Computed values

At the DFT (PBE) level, LaScAl2O6 (R32) shows a unit cell volume (hexagonal axes) of 315.6 Å³ and a number of atoms in the cell of 30.

At the SevenNet-0 (machine-learned potential) level, silicon(IV) oxide (I4/mmm) shows a unit cell volume of 427.7 Å³ and a number of atoms in the cell of 24.

According to DFT-LDA, Ta7Mo (Cmmm) has a unit cell volume (16 atoms) of 271.8 Å³.

At the DFT (r2SCAN) level, Na3InI2Cl4 (P-1) shows a conventional cell volume of 295.0 Å³ and a number of atoms in the cell of 10.

At the DFT-LDA level, rock-salt RbH (Fm-3m) shows a volume of the conventional unit cell (Z = 4) of 195.5 Å³ and a volume per atom of 24.44 Å³.

According to DFT (PBEsol), AgCd2InSe4 (I-42m) has a volume of the unit cell of 443.3 Å³ and a number of atoms in the cell of 16.

According to r2SCAN+SOC, Hg3PbS3Te (Pmn2_1) has a volume of the unit cell of 453.8 Å³ and a number of formula units Z of 2.

At the DFT (r2SCAN) level, AlCrO3 (P6_3/mmc) shows a unit cell volume (10 atoms) of 94.70 Å³ and a volume per atom of 9.470 Å³.

At the r2SCAN+rVV10 level, iron thiogallate (P-3m1) shows a volume of the unit cell of 139.7 Å³, a number of formula units Z of 1 and a volume per atom of 19.95 Å³.

According to PET-MAD-S 1.6 (machine-learned potential), Pd2SnP (Pnma) has a conventional cell volume of 286.2 Å³ and a number of atoms in the cell of 16.

At the PET-OMat-S (machine-learned potential) level, V3Co2Ga3 (P-62m) shows a cell volume V (Z = 1) of 106.4 Å³.

According to MACE-MPA-0 (machine-learned potential), CsCl-type MgPd has a unit cell volume of 32.14 Å³, a number of formula units Z of 1 and a volume per atom of 16.07 Å³.